Calculated properties

Cs$_{2}$U$_{2}$HfTiTe$_{10}$ (P2/m); MVS (remark: another spin order may be lower); magnetic moment 5.28 μB/formula unit
RbInS2 (I4/mcm); r²SCAN+rVV10; magnetic moment 0.00 μB/formula unit
Li$_{2}$SrCaN$_{2}$ (P2$_{1}$/m); r2SCAN; magnetic moment 0.00 μB/formula unit
Li3Bi (P63/m); r2SCAN; magnetic moment 0.00 μB/formula unit
MoOsAlSi2 (I4mm); r2SCAN; magnetic moment 0.00 μB/formula unit
VOF$_{2}$ (I4cm); HSE06; magnetic moment 0.00 μB/formula unit
Heusler FeCo$_{2}$Ge; LDA; magnetic moment 4.79 μB/formula unit
FeNi7B4 (Cmm2); OFR2 (remark: another spin order may be lower); magnetic moment 2.14 μB/formula unit
Y$_{2}$AgHg (Fm$\bar{3}$m); r2SCAN; magnetic moment 0.00 μB/formula unit
PrNi$_{2}$Pd$_{2}$Al (Cmmm); r2SCAN (remark: 4f moments left out); magnetic moment 0.00 μB/formula unit
CoMn$_{3}$B$_{2}$ (Fmm2); PBE (remark: another spin order may be lower); magnetic moment 2.86 μB/formula unit
lawrencite (FeCl2) (R-3m); rev-vdW-DF2 (remark: in its own antiferromagnetic order); magnetic moment 0.00 μB/formula unit
K2NaGaAs2 (Ibam); r²SCAN+rVV10; magnetic moment 0.00 μB/formula unit
KSc$_{2}$InTe$_{4}$ (P2/m); r²SCAN+rVV10; magnetic moment 0.00 μB/formula unit
La$_{2}$Mg$_{2}$Te$_{5}$ (Pnma); r²SCAN+rVV10; magnetic moment 0.00 μB/formula unit
Al$_{2}$CS (I$\bar{4}$2d); r2SCAN; magnetic moment 0.00 μB/formula unit
Ca$_{3}$CdO$_{4}$ (R$\bar{3}$m); r2SCAN; magnetic moment 0.00 μB/formula unit
Ir$_{3}$Fe$_{3}$Cu$_{2}$ (Cmmm); HSE06 (remark: another spin order may be lower); magnetic moment 12.60 μB/formula unit
NiPd (Cmcm); r2SCAN; magnetic moment 1.11 μB/formula unit
UNCl (P4/nmm); HSE06 (remark: other calculations of this phase find no net moment); magnetic moment 2.00 μB/formula unit
Sr$_{6}$Si$_{2}$NH (I4/m); r2SCAN; magnetic moment 0.00 μB/formula unit
BaSr$_{3}$Cu$_{8}$O$_{16}$ (Pmmm); r2SCAN; magnetic moment 0.00 μB/formula unit
NaV(SO4)F2 (Pccn); r²SCAN+U; magnetic moment 0.00 μB/formula unit
ScSiSe (P4/nmm); r²SCAN+rVV10; magnetic moment 0.00 μB/formula unit
CaPbP$_{2}$Se$_{6}$ (Pc); r²SCAN+rVV10; magnetic moment 0.00 μB/formula unit
FeCoPd$_{4}$ (Pnma); PBE (remark: another spin order may be lower); magnetic moment 6.17 μB/formula unit
Cs$_{3}$Cu$_{3}$Sb$_{2}$ (P$\bar{3}$m1); HSEsol; magnetic moment 0.00 μB/formula unit
Ta2CH2 (P-3m1); r2SCAN; magnetic moment 0.00 μB/formula unit
inverse trirutile Mn$_{2}$TeO$_{6}$ (P4$_{2}$/mnm); r²SCAN+rVV10; magnetic moment 0.00 μB/formula unit
Na$_{4}$Pd$_{2}$O (I4/mmm); r2SCAN; magnetic moment 0.00 μB/formula unit
LaIr$_{2}$SnSi (P4/nmm); r2SCAN; magnetic moment 0.00 μB/formula unit
CoMo$_{2}$Ni$_{3}$GeSi$_{5}$ (P4mm); r2SCAN (remark: another spin order may be lower); magnetic moment 1.28 μB/formula unit